DFT (r2SCAN) run on MoAu₆Al intermetallic (P4/mmm) (remark: not the ground state) finished: unit cell volume (8 atoms) = 138.1 Å³
SOGGA run on Ga5Al3P8 (Amm2) finished: unit cell volume = 641.6 Å³, number of formula units Z = 2
DFT-PBEsol run on calcium lanthanum cobalt germanide CaLaCo₄Ge₄ (P4/mmm) finished: unit cell volume = 161.0 Å³, number of formula units Z = 1
r2SCAN+rVV10 run on CdPbS₄Si (Fdd2) finished: volume of the conventional unit cell = 5291 Å³, number of atoms in the cell = 224
r2SCAN+rVV10 run on magnesium tungsten selenide Mg₂WSe₄ (Pmc2₁) finished: unit cell volume = 913.5 Å³, number of formula units Z = 6, volume per atom = 21.75 Å³
vdW-DF3-opt2 run on Be (P63/mmc) finished: unit cell volume = 15.66 Å³, number of atoms in the cell = 2
r2SCAN+D3(BJ) run on Nb2ZrTiS4Se4 (C2/m) finished: volume of the unit cell = 514.2 Å³, number of formula units Z = 2
DFT (r2SCAN) run on BaZn(O2)2 (I-42d) finished: volume of the unit cell (24 atoms) = 385.0 Å³
DFT-PBE run on Hg2TeSe (P-4m2) finished: volume of the unit cell = 135.4 Å³, number of formula units Z = 1
r2SCAN+rVV10+SOC run on Sn3Se4TeS (Cm) finished: cell volume = 485.6 Å³, number of formula units Z = 2
r2SCAN+rVV10 run on BaScPt (P4/nmm) finished: cell volume (6 atoms) = 183.9 Å³, volume per atom = 30.65 Å³
DFT-PBEsol run on CaCu₂SSe (C2/m) finished: cell volume (20 atoms) = 353.4 Å³
hybrid DFT (HSE06) run on rubidium palladium hydride RbPdH₃ (P6₃/mmc) finished: cell volume (10 atoms) = 165.4 Å³
DFT (r2SCAN) run on HfWN (P3m1) finished: unit cell volume (3 atoms) = 40.74 Å³
DFT (LDA) run on PtTi2S3Se3 (P3m1) finished: unit cell volume (9 atoms) = 171.7 Å³
DFT (r2SCAN) run on Zr₂Ti₂In₃ intermetallic (Cmmm) finished: cell volume = 289.2 Å³, number of atoms in the cell = 14